Computed values

1. LaAg2O4 (space group C2/c): DFT-r2SCAN energy above hull 0.0 meV/atom, cohesive energy 4.49 eV/atom, density 7.20 g/cm³
2. Na₅AuCl₄ (space group I4/mmm): r²SCAN+rVV10 energy above hull 74 meV/atom, cohesive energy 3.18 eV/atom, density 3.35 g/cm³, formation energy with spin-orbit coupling -1.690 eV/atom
3. C₅H₁₀N₁₀O₂ (space group P1̄): r²SCAN+rVV10 energy above hull 462 meV/atom, cohesive energy 4.21 eV/atom, density 1.50 g/cm³
4. Rb3KVCl6 (space group R-3c): r²SCAN+U+rVV10 energy above hull 0.0 meV/atom, density 2.89 g/cm³
5. RbK₂BiSe₃ (space group P2₁3): r²SCAN+rVV10 energy above hull 0.0 meV/atom, cohesive energy 3.04 eV/atom, density 4.27 g/cm³, formation energy with spin-orbit coupling -1.112 eV/atom
6. RaCrF₄ (space group I4/mcm): r²SCAN+U energy above hull 68 meV/atom, density 5.42 g/cm³, formation energy with spin-orbit coupling -3.401 eV/atom
7. TlYBr4 (space group C2/m): r²SCAN+rVV10 energy above hull 57 meV/atom, cohesive energy 3.81 eV/atom, density 4.88 g/cm³, formation energy with spin-orbit coupling -1.679 eV/atom
8. Ca₃NpO₆ (space group R3̄): DFT-r2SCAN energy above hull 0.0 meV/atom, cohesive energy 6.10 eV/atom, density 5.00 g/cm³, formation energy with spin-orbit coupling -3.361 eV/atom